- Li₂Cd₃O₄ in R3̄m, rhombohedral: r2SCAN, harmonic, at constant volume harmonic heat capacity at 298 K by r2SCAN 186.3 J/(mol K)
- CaLa2Bi2 in P4/mbm: r2SCAN, harmonic, at constant volume harmonic heat capacity at 298 K by r2SCAN 122.0 J/(mol K)
- shcherbinaite (V₂O₅): r2SCAN+rVV10, harmonic, at constant volume harmonic heat capacity at 298 K by r2SCAN 123.9 J/(mol K); vs experiment: heat capacity 127.7 J/(mol K) (298 K)
- GaBF₄ in Pnma, orthorhombic: r2SCAN, harmonic, at constant volume harmonic heat capacity at 298 K by r2SCAN 109.8 J/(mol K)
- LiBe₂BO₄ in I4̄2m, tetragonal: r2SCAN, harmonic, at constant volume harmonic heat capacity at 298 K by r2SCAN 100.8 J/(mol K)
- RuTeSe in P2₁3, cubic: r2SCAN+rVV10, harmonic, at constant volume harmonic heat capacity at 298 K by r2SCAN 69.6 J/(mol K)
- TiBeB in Imma, orthorhombic: r2SCAN, harmonic, at constant volume harmonic heat capacity at 298 K by r2SCAN 49.2 J/(mol K)
- alpha-ZnP₂O₆: r2SCAN, harmonic, at constant volume harmonic heat capacity at 298 K by r2SCAN 142.2 J/(mol K)